[r2SCAN] ZrGeO4 [I41/amd]: energy of formation = -2.78 eV per atom
[r2SCAN] Zn7S3Se4 [Imm2], biaxially strained by +1% in the (001) plane: lattice constant a = 3.962 Å, lattice constant b = 27.77 Å, lattice constant c = 5.467 Å, density = 4.802 g/cm³, mean distance to the nearest neighbour = 2.385 Å, shortest distance from Se to its first shell of neighbours = 2.434 Å
[HSE06] BaB2Se4 [Cccm], fluorine-for-selenium substitution, Wyckoff 8l, x/a = 0.25, y/b = 0.89, z/c = 0: transition level above valence band (+1/0) = 2.09 eV, transition level below conduction band (+1/0) = 0.45 eV
[r2SCAN] BaSrCa2Rh [P4/mmm]: magnetisation = 0.027 T, spin polarisation at Fermi level = -2 %
[fully quasi-harmonic phonons in HSE06 (with r2SCAN's k-mesh correction)] GaAlF6 [R-3]: mean linear thermal expansion at 300 K in the full quasi-harmonic approximation by HSE06 = 22.4 10⁻⁶/K
[r2SCAN] Ba2CaRuO6 [Fm-3m]: field gradient Vzz (Ca) = 0.00 ×10²¹ V/m², field gradient Vzz (Ru) = 0.00 ×10²¹ V/m², field gradient Vzz (O) = 3.69 ×10²¹ V/m², field gradient's asymmetry (O) = 0.00, quadrupole coupling size (O) = 2.29 MHz
[r2SCAN] Ti2AuAl3 [R-3m]: electrons per atom (filled shells, Ti 3d) = 2.9, band centre from the Fermi level (filled shells, Ti 3d) = -1.21 eV, electrons per atom (filled shells, Au 5d) = 9.5, band centre from the Fermi level (filled shells, Au 5d) = -6.23 eV, electrons per atom (filled shells, Al 3p) = 2.5, band centre from the Fermi level (filled shells, Al 3p) = -3.75 eV
[r2SCAN+rVV10] hexagonal Nb3Te4(10-10) on top of rhombohedral Ba3W2O9(11-20) (remark: this method failed a lab check: work of separation): work of separation = 0.74 J/m²
[rVV10] TaPdNiTe3 [P21/m], 2D sheet, 2-layer: cleavage energy = 0.48 J/m²
[r2SCAN] chalcopyrite TlCuS2: percent change of axes for 1 percent of volume (a) = 0.33, percent change of axes for 1 percent of volume (c) = 0.34
[r2SCAN+U] BaFe(BO3)2 [P-1]: shear modulus = 37.8 GPa, Young's modulus = 100 GPa, Poisson ratio = 0.33, density = 4.25 g/cm³, hydrostatic bulk modulus = 88.4 GPa, universal anisotropy index = 3.0
[r2SCAN+rVV10] NaAlTe2 [I4/mcm]: volume = 28.7 Å³ per atom
[GW (G0W0@HSE06)] Ba2InO3Br [P4/nmm], under biaxial strain of +2% in the (001) plane, other dimensions fixed: calculated band gap = 3.48 eV
[HSE06+D3] OsO4 [I-42m] (remark: doubtful): hole mass (harmonic mean over directions) = 5.008 m_e
[r2SCAN] TaNbVMo [Imm2] (remark: metallic, and in good metals electrons carry most of the heat): bulk over shear modulus = 3.59, longitudinal sound speed = 4.94 km/s, transverse sound speed = 2.23 km/s, mean sound speed = 2.51 km/s, Debye temperature = 295 K, minimum lattice thermal conductivity = 0.81 W/(m K)
[HSE06] beta-Zn2V2O7, cobalt-for-vanadium substitution, 16.7% Co doping: calculated gap between filled and empty levels = 1.153 eV, net spin moment of the cell = 4 μB, largest spin moment on one atom = 2.728 μB
[r2SCAN] W3Pb [C2/m]: net moment = 0.00 μB per atom
[BEEF-vdW] ZrCu4Al8 [Immm], neutral vacant aluminum site (12-fold site), pure-element reservoirs, 26-atom supercell (remark: doubtful: it includes the strain energy of another functional's geometry): defect formation energy = -0.01 eV
[r2SCAN] Mn6AlGe [P4/mmm]: volume = 13.9 Å³ per atom
[r2SCAN] Cu2Au5Zn5 [C2/m]: unscreened plasma energy of free electrons = 7.64 eV, least unscreened plasma energy over polarisations = 7.30 eV, plasmonic quality −ε1/ε2 at 633 nm = 1.7, sunlight absorbed by an opaque piece = 21 %, daylight through a 10 nm film = 36 %, width of hyperbolic range = 0.00 eV
[r2SCAN+rVV10] Cs4HgAs2 [R-3m]: nearest neighbours (Hg–As) = 2.48 Å, nearest neighbours (Cs–As) = 3.54 Å
[PBEsol] UFe4Al8 [I4/mmm]: current weighted mean free path at 300 K = 5.5 nm, currents spin polarisation towards the majority = -46 %
[r2SCAN+rVV10] KNaNpSe3 [P21/m]: net moment = 0.00 μB per atom
[r2SCAN with spin–orbit coupling] Ba3Sc2O6 [I4/mmm], n-type conduction: highest power factor over relaxation time (300 K) = 5.6 ×10¹⁰ W/(m K² s), highest power factor over relaxation time (600 K) = 11 ×10¹⁰ W/(m K² s), highest power factor over relaxation time (900 K) = 16 ×10¹⁰ W/(m K² s)
[r2SCAN] H interstitial at the TiSi/Si interface with TiSi(111) ∥ Si(001), impurity sheet density 1.12×10¹⁴ cm⁻² (remark: an idealized interface; this method failed its lab check): energy relative to the main interface site (as an interstitial, in the interior of Si) = 1.99 eV, energy relative to the main interface site (as an interstitial, in the interface) = 0.00 eV, energy relative to the main interface site (as an interstitial, in the interior of TiSi) = 0.52 eV
[HSE06 with spin–orbit coupling] SrSF [Cmce], n-type conduction: highest power factor over relaxation time (300 K) = 96 ×10¹⁰ W/(m K² s), highest power factor over relaxation time (600 K) = 140 ×10¹⁰ W/(m K² s), highest power factor over relaxation time (900 K) = 160 ×10¹⁰ W/(m K² s)
[HSE06] Na2Ti4O9 [C2/m]: calculated least direct gap = 4.80 eV, calculated band gap with spin-orbit coupling = 4.79 eV
[r2SCAN] 3R-CuInO2, [11-20], [1-100] shear strain component = +2.4%: lowest optical phonon at the zone centre (negative if imaginary) = 127.2 cm⁻¹
[r2SCAN] Ti4PN2S [P-6m2]: unscreened plasma energy of free electrons = 3.92 eV, least unscreened plasma energy over polarisations = 3.80 eV, lowest plasmon = 19.34 eV, plasmonic quality −ε1/ε2 at 633 nm = 0.16, sunlight absorbed by an opaque piece = 42 %, daylight through a 10 nm film = 25 %
[r2SCAN] CuMg(SeO3)2 [C2/m], 300 K: median speed (heat carriers along the best direction) = 2.6 km/s, median lifetime (heat carriers along the best direction) = 11 ps
[r2SCAN] Ti5Fe4Ga [P4/mmm]: reflectance (450 nm) = 48 %, reflectance (550 nm) = 49 %, reflectance (633 nm) = 53 %, reflectance (650 nm) = 53 %
[r2SCAN+rVV10] C5H10Cl2CuN4 [P-1]: net moment = 0.05 μB per atom